formula; space group; functional; remark; result
CoAsS; Pmn2_1; r2SCAN+SOC; The undoped crystal's own electrons and holes change the coefficient by 10 μV/K or more up to 10¹⁹ per cm³ at 300 K, up to 10²⁰ at 600 K and up to 10²⁰ at 900 K, and the second set's often at heavier doping and lower temperature too. Those values hang on the gap, and on giving electrons and holes the same relaxation time. r2SCAN usually makes a gap too narrow. HSE06 gives these bands a gap of 0.78 eV; "undoped conductivity over relaxation time (c, 300 K) 0.35 ×10¹⁸ per Ω m s; undoped conductivity over relaxation time (c, 600 K) 2.0 ×10¹⁸ per Ω m s; undoped conductivity over relaxation time (c, 900 K) 4.7 ×10¹⁸ per Ω m s"
Tl2Hg2PdCl8; C2/m; r2SCAN+SOC; The holes are so heavy that they may hop rather than move in bands, which the calculation assumes; undoped conductivity over relaxation time (900 K) 0.00021 ×10¹⁸ per Ω m s